DFT results

With PET-OMat-S+D3(BJ) (machine-learned potential), we obtain for YWN₃ in Ama2, orthorhombic a cell volume V of 293.8 Å³ and a number of formula units Z of 4.
Calculations on Li₃MoS₃F₃ in R3, rhombohedral with optB88-vdW yield a cell volume (hexagonal axes) of 463.7 Å³ and a number of formula units Z of 3.
With r2SCAN meta-GGA, we obtain for In₄NP₃ in Cm, monoclinic a unit cell volume (16 atoms) of 366.0 Å³.
Calculations on Fe₃GaZn₂ in P6/mmm, hexagonal with MACE-MPA-0 (machine-learned potential) (remark: not the ground state) yield a unit cell volume of 91.65 Å³ and a number of formula units Z of 1.
With SevenNet-l3i5 (machine-learned potential), we obtain for TaNi₂ in Fd3̄m, cubic a unit cell volume of 308.9 Å³ and a number of atoms in the cell of 24.
With r2SCAN+D4, we obtain for NH₂Se₂Br₂ in P1̄, triclinic a unit cell volume (Z = 2) of 294.8 Å³.
With HSE06 hybrid DFT, we obtain for CuAuAgIn₂Sn in Pmm2, orthorhombic a unit cell volume of 131.4 Å³ and a number of atoms in the cell of 6.
Calculations on GeSi15 in P1 with HSE06 hybrid DFT yield a volume of the unit cell of 648.6 Å³, a number of formula units Z of 2 and a volume per atom of 20.27 Å³.